Computed values

Formula	Symmetry	Functional	Result
ScGa2AlN4	P3m1	HSE06	computed E_g^dir 3.714 eV
SrMg2As2(10-11)/cubic ZrO2(110) heterointerface	-	r²SCAN+rVV10 with HSE06 band edges	valence band offset E_v(SrMg2As2) − E_v(ZrO2) 3.07 eV; conduction band offset E_c(SrMg2As2) − E_c(ZrO2) -0.0661 eV
monoclinic Ba2IrAu	#11	r2SCAN	elastic stiffness constant C44 16.0 GPa; elastic stiffness constant C55 15.0 GPa; elastic stiffness constant C66 16.7 GPa; elastic stiffness constant C15 -8.6 GPa; elastic stiffness constant C25 -1.7 GPa; elastic stiffness constant C35 0.7 GPa
Y3ZrO	Pm-3m	SevenNet-l3i5 (machine-learned potential)	bulk elastic modulus 88 GPa
TiRh4Al3	P4/mmm	r2SCAN	N_3d(E_F) of Ti in states/(eV·Ti atom) 0.79; N_4d(E_F) of Rh in states/(eV·Rh atom) 0.59; N_3p(E_F) of Al in states/(eV·Al atom) 0.22
orthorhombic La3CuO2S3	#62	revPBE+D3	computed E_gap 1.01 eV
tetragonal AuGaTe2	#122	r²SCAN+SOC	volume per atom 30.0 Å3/atom
Na2DyYS4	P2/m	r2SCAN	electron m* at 4° relative to the a–b plane normal 0.74 m_0; conduction-band effective mass normal to that direction 0.51 m_0